Computed values

We ran r²SCAN+rVV10 on KB2PO6 (Pna21) and found that its mass per unit volume is 2.46 g/cm^3 and its atomisation energy per atom is 5.95 eV/atom.

When Li2MnCl4 (C2/m) is calculated with r²SCAN, the maximum magnetic moment on an individual atom is 4.42 μ_B, the J$_s$ is 0.00 T and the energy by which FM order is favored over the best competing order is -4 meV per magnetic atom.

When montroydite (HgO) (Pnma) is calculated with HSE, the calculated bandgap is 2.4 eV. In experiments on HgO (Pnma), the band gap is 1.9 eV (montroydite).

We ran r²SCAN on Sc$_2$Ni$_6$B (P4/mmm, No. 123) and found that its mass per unit volume is 7.06 g/cm^3, its decomposition energy ΔE$_d$ (compound minus competing phases) is 29 meV per atom, its atomisation energy per atom is 5.14 eV/atom and its DOS at the Fermi level is 0.78 per eV per atom.

We ran PBEsol+D3(BJ) on a freestanding sheet of Al$_2$SeS (P6$_3$mc, No. 186) (2 monolayers) and found that its cleavage energy is 0.4 J m⁻².

When Ba$_2$FeTiO$_6$ (I4/mmm, No. 139) is calculated with GGA-PBE, the mass per unit volume is 6.03 g/cm^3 and the atomisation energy per atom is 5.75 eV/atom.

We ran HSE on LiLu$_2$CuSe$_4$ (P2$_1$/m, No. 11) and found that its calculated bandgap is 2.4 eV.

When Cs$_2$RbAg$_3$P$_2$ (R$\bar{3}$m, No. 166) is calculated with HSE, the calculated bandgap is 2.1 eV.

When Li$_2$NiPtO$_4$ (Imma, No. 74) is calculated with r²SCAN+U, the calculated bandgap is 1.5 eV.

When MnVTe2 (R-3m) is calculated with r²SCAN+rVV10, the m*$_{DOS}$,e is 0.26 m₀, the lightest principal electron mass is 0.26 m₀, the heaviest principal electron mass is 0.28 m₀, the CB to CB+1 separation ΔE at the CBM k-point is 0.89 eV, the DOS effective mass m$_d$* for holes is 0.95 m₀ and the m$_h$* along the lightest direction is 0.89 m₀.

When a sheet of CuInP2Se6 (P-31c) (2 layers) is calculated with SevenNet-l3i5+D3(BJ) (machine-learned potential), the cleavage energy is 0.3 J m⁻².

We ran HSE on CsNaZrI6 (P312) and found that its calculated minimum direct band gap is 3.03 eV.